formula; symmetry; theory; result
hexagonal InFeLa3S7; P63; r²SCAN; "maximum spin moment within an atomic sphere 3.39 μB; splitting between spin-up and spin-down bands averaged over the top 1 eV of filled states 0.013 eV; average spin splitting in the lowest 1 eV of unoccupied states 0.008 eV"
orthorhombic CrAg3F8; C222; r2SCAN+U; maximum spin moment within an atomic sphere 2.22 μB